compound & space group & system & method & remark & result \\
\hline
CdMg$_{3}$S$_{4}$ & R$\bar{3}$m, No. 166 & - & PBEsol & - & V/N 18.0 A^3/atom \\
BaMg4Ge3 & P4/mmm & - & r2SCAN & - & real part of the relative permittivity at 633 nm 20; imaginary dielectric function ε$_{2}$(633 nm) 16 \\
rutile GeO2 & P42/mnm & As on Ge's site next to As on Ge's site & r2SCAN & at or just beyond a band edge in HSE06 & ε(0/-2) − E$_{v}$ 3.15 eV \\
Hf$_{16.67}$O$_{66.67}$Si$_{16.67}$ glass & - & Si on the Hf site, averaged over sites & HSE06 & this method missed its lab check; a learned potential made the glass & E$_{vert}$(-2→-1) referenced to the valence band maximum 1.91 eV; vertical transition level (-2 → -1), depth below the conduction band minimum 4.03 eV \\
Rh$_{2}$Sb & Fm$\bar{3}$m, No. 225 & (111) surface & r2SCAN & - & WF 4.69 eV \\
Cu2ScLaO2Te2 & P4mm & - & PBEsol & without LO-TO splitting & highest phonon wavenumber at q = 0 (without LO–TO splitting) 449 cm⁻¹ \\
A15 V$_{3}$Au & - & biaxially strained by -2.4% in the (001) plane & HSE06 & - & min. optical phonon freq. at Γ (imag. as negative) 76.25 cm⁻¹ \\
Ba3Zr2VO9 & C2/m & - & r2SCAN+U & - & phonon cut-off frequency ν$_{max}$ 794 cm⁻¹; maximum ω$_{LO}$(Γ) 788 cm⁻¹; DOS-weighted average phonon frequency ω$_{av}$ 295 cm⁻¹; Debye temp. (from avg. phonon frequency) 565 K; widest phononic band gap 105 cm⁻¹; vibrational energy at 0 K 54.8 meV atom⁻¹ \\
AgZrCl$_{5}$ & C2/c, No. 15 & - & r2SCAN+rVV10 shifted to the HSE06 gap & - & n$_{∞}$ 1.98; optical permittivity ε$_{opt}$ 3.92; refractive index at a wavelength of 589 nm 2.05; long-wavelength Δn 0.111; birefringence value (Δn) at λ = 589 nm 0.131; constringence 19 \\
YbB12 & Fm-3m & on the lattice of PuB12 & PET-OMat-S (machine-learned potential) & without LO-TO splitting & highest phonon wavenumber at q = 0 (without LO–TO splitting) 1047 cm⁻¹ \\
C3H9In & R-3 & - & r2SCAN+rVV10 shifted to the HSE06 gap & - & n$_{⊥c}$ (λ = 589 nm) 1.68; refractive index along the c axis at 589 nm 1.67 \\
β-diuranium trinitride & - & - & r2SCAN & - & DOS(E$_{F}$) 0.35 per eV per atom \\